{"compound": "MgCuInS3", "space_group": "Cm", "method": "MACE-MPA-0 (machine-learned potential)", "conventional cell volume [Å³]": 268.8, "number of formula units Z": 2}
{"compound": "In3BN2P2", "space_group": "Pm", "method": "DFT (PBEsol)", "unit cell volume (Z = 1) [Å³]": 133.1}
{"compound": "RbAu", "space_group": "P63/mmc", "method": "DFT (PBE)", "volume of the unit cell [Å³]": 224.1, "number of atoms in the cell": 4}
{"compound": "Sr3SnS4", "space_group": "Cmmm", "method": "r²SCAN+rVV10", "volume of the conventional unit cell [Å³]": 426.7, "number of formula units Z": 2}
{"compound": "Tl3Al3Se5Te", "space_group": "Cm", "method": "PBE+D3(BJ)", "cell volume (24 atoms) [Å³]": 682.0}
{"compound": "Zn6SiGe2O12", "space_group": "P1", "method": "DFT (PBEsol)", "unit cell volume (42 atoms) [Å³]": 546.0}
{"compound": "Ni4VO4(PO4)F2", "space_group": "Cc", "method": "r²SCAN+U", "volume of the conventional unit cell (Z = 4) [Å³]": 709.8, "volume per atom [Å³]": 11.09}
{"compound": "Ba2Y2Li3Ag", "space_group": "I4mm", "method": "HSE06 hybrid DFT", "unit cell volume [Å³]": 507.8, "number of atoms in the cell": 16}
{"compound": "Ca4Cu3Ga", "space_group": "Amm2", "method": "r2SCAN meta-GGA", "unit-cell volume [Å³]": 389.8, "number of atoms in the cell": 16}
{"compound": "Cd2SeTe", "space_group": "P3m1", "method": "r²SCAN+rVV10+SOC", "unit cell volume [Å³]": 251.3, "number of atoms in the cell": 8}
{"compound": "AsTe2", "space_group": "P21", "method": "rVV10", "conventional cell volume (12 atoms) [Å³]": 376.4}
{"compound": "Mo3Mn3Ir3Si2Ge", "space_group": "Imm2", "method": "r²SCAN+rVV10", "remark": "doubtful", "unit cell volume [Å³]": 324.2, "number of formula units Z": 2}
{"compound": "C3S8", "space_group": "P-1", "method": "r²SCAN+rVV10", "conventional cell volume (Z = 2) [Å³]": 447.5}
{"compound": "InSn2TaO8", "space_group": "C2/c", "method": "r2SCAN meta-GGA", "cell volume V [Å³]": 575.5, "number of atoms in the cell": 48}
{"compound": "NiAgIr3", "space_group": "Cm", "method": "PET-OMat-S (machine-learned potential)", "volume of the unit cell (Z = 2) [Å³]": 144.3}
{"compound": "NpNbO4", "space_group": "C2/c", "method": "r2SCAN meta-GGA", "unit cell volume [Å³]": 319.4, "number of atoms in the cell": 24, "volume per atom [Å³]": 13.31}
{"compound": "P2SeS2", "space_group": "P43212", "method": "r2SCAN meta-GGA", "conventional cell volume (20 atoms) [Å³]": 606.0}
{"compound": "Na3MgNbO5", "space_group": "P1", "method": "r2SCAN meta-GGA", "unit cell volume (Z = 1) [Å³]": 117.4}
{"compound": "Gd2Fe15Cu2", "space_group": "R-3m", "method": "PBE+U", "volume of the conventional unit cell (hexagonal axes) [Å³]": 759.8, "number of atoms in the cell": 57}
{"compound": "Ti5MoC3N3", "space_group": "P3m1", "method": "PET-MAD-S 1.6 (machine-learned potential)", "volume of the unit cell [Å³]": 119.0, "number of formula units Z": 1, "volume per atom [Å³]": 9.919}
{"compound": "LiZn2ScSe4", "space_group": "I-42m", "method": "r2SCAN meta-GGA", "unit cell volume (Z = 2) [Å³]": 389.1}
{"compound": "Ti2SiGe3", "space_group": "C2", "method": "MACE-MPA-0 (machine-learned potential)", "unit cell volume (12 atoms) [Å³]": 186.5, "volume per atom [Å³]": 15.54}
{"compound": "Cr4CoGaS8", "space_group": "F-43m", "method": "MACE-MPA-0 (machine-learned potential)", "volume of the conventional unit cell (Z = 4) [Å³]": 990.3}
{"compound": "Sr4Sn2Si3Ge", "space_group": "Cm", "method": "r2SCAN meta-GGA", "unit cell volume [Å³]": 548.0, "number of formula units Z": 2}
{"compound": "TmAgSe2", "space_group": "P-421m", "method": "r2SCAN meta-GGA", "unit cell volume [Å³]": 193.1, "number of formula units Z": 2}
{"compound": "YMn7Co16Al8", "space_group": "Fm-3m", "method": "r2SCAN meta-GGA", "unit-cell volume [Å³]": 1537, "number of formula units Z": 4, "volume per atom [Å³]": 12.01}
{"compound": "Ba3Pd7In2", "space_group": "C2/m", "method": "DFT (PBEsol)", "remark": "doubtful: it relaxed to a cell whose proportions differ from the given one's by over 8%", "cell volume V (Z = 2) [Å³]": 505.9, "volume per atom [Å³]": 21.08}
{"compound": "Nb2NiSe4", "space_group": "P-3m1", "method": "r²SCAN+rVV10", "unit cell volume [Å³]": 133.1, "number of formula units Z": 1}
{"compound": "GeHfO4", "space_group": "Cmmm", "method": "revPBE", "cell volume V (12 atoms) [Å³]": 137.7}
{"compound": "RbAu3S2", "space_group": "P-3m1", "method": "DFT (PBEsol)", "volume of the unit cell [Å³]": 160.9, "number of atoms in the cell": 6, "volume per atom [Å³]": 26.81}
{"compound": "HfCoNiZn", "space_group": "F-43m", "method": "r²SCAN+rVV10", "conventional cell volume (Z = 4) [Å³]": 211.6}
{"compound": "Ru3Ga", "space_group": "P63/mmc", "method": "DFT (PBE)", "cell volume [Å³]": 112.1, "number of atoms in the cell": 8}